{"compound": "half-Heusler ErNiSb", "space_group": "F-43m", "method": "MS1", "remark": "other calculations of this phase find no net moment", "magnetic moment [μB/formula unit]": 3.00}
{"compound": "trigonal Ti₂Nb₄Cd₄Al₂C₃", "space_group": "P-3m1", "method": "r2SCAN+rVV10", "magnetic moment [μB/formula unit]": 0.00}
{"compound": "trigonal Ti₆Ru₈Sb₃", "space_group": "P3m1", "method": "r2SCAN", "total magnetic moment [μB per formula unit]": 0.00}
{"compound": "o-MAX TiMo₂AlC₂", "method": "PBEsol", "total spin moment per formula unit [μB]": 0.00}
{"compound": "trigonal BiHg₂Te₄", "space_group": "P-3m1", "method": "r2SCAN+rVV10", "magnetic moment per formula unit [μB]": 0.00}
{"compound": "hexagonal LiBiPoI₂", "space_group": "P6₃mc", "method": "optB86b-vdW", "net moment per formula unit [μB]": 0.00}
{"compound": "CaCuV2O7", "space_group": "P2/c", "method": "r2SCAN+U", "total magnetic moment per formula unit [μB]": 0.00}
{"compound": "triclinic Be₄Al₅B₁₁O₂₈", "space_group": "P1", "method": "r2SCAN", "total spin moment per formula unit [μB]": 0.00}
{"compound": "monoclinic NaCaFeReO₆", "space_group": "P2₁", "method": "r2SCAN", "total spin moment per formula unit [μB]": 4.0}
{"compound": "rhombohedral LuInSe₂", "space_group": "R-3m", "method": "rev-vdW-DF2", "magnetic moment per formula unit [μB]": 0.00}
{"compound": "tetragonal Pd₄B", "space_group": "P4₁22", "method": "r2SCAN", "magnetic moment per formula unit [μB]": 0.00}
{"compound": "orthorhombic MnFeB₃", "space_group": "Cmcm", "method": "LDA", "remark": "other calculations of this phase find no net moment", "magnetic moment [μB/formula unit]": 3.43}
{"compound": "trigonal Ni₁₅Ti₄O₂₄", "space_group": "P-3m1", "method": "r2SCAN+U", "total spin moment per formula unit [μB]": 16.00}
{"compound": "cubic ScFe", "space_group": "Pm-3m", "method": "r2SCAN", "total magnetic moment [μB/formula unit]": 1.5}
{"compound": "monoclinic Li₄Co₅Ge₃O₁₆", "space_group": "P2", "method": "r2SCAN+U", "net moment per formula unit [μB]": 0.00}
{"compound": "tetragonal Ti₄NbN₄", "space_group": "I4/m", "method": "PBEsol", "magnetic moment [μB/formula unit]": 0.00}
{"compound": "orthorhombic Mg₃Ag₅", "space_group": "Cmmm", "method": "r2SCAN", "net magnetic moment [μB per formula unit]": 0.00}
{"compound": "cubic Co₅MnS₈", "space_group": "F-43m", "method": "r2SCAN", "total magnetic moment per formula unit [μ_B]": 2.00}
{"compound": "cubic HfRh", "space_group": "Pm-3m", "method": "r2SCANh", "magnetic moment [μB per formula unit]": 0.35}
{"compound": "rhombohedral CoAg₂Cu", "space_group": "R3m", "method": "PBE", "remark": "another spin order may be lower", "magnetic moment per formula unit [μB]": 1.68}
{"compound": "orthorhombic TlHo₃(AsO₄)₄", "space_group": "Pmmn", "method": "r2SCAN+rVV10", "remark": "4f moments left out", "magnetic moment per formula unit [μB]": 0.00}
{"compound": "rhombohedral WO₃", "space_group": "R3", "method": "r2SCAN", "magnetic moment [μB per formula unit]": 0.00}
{"compound": "hexagonal YNbB₄", "space_group": "P6/mmm", "method": "r2SCAN", "total magnetic moment [μB per formula unit]": 0.00}
{"compound": "TaFeAs", "space_group": "F-43m", "method": "r2SCAN", "net moment per formula unit [μB]": 0.00}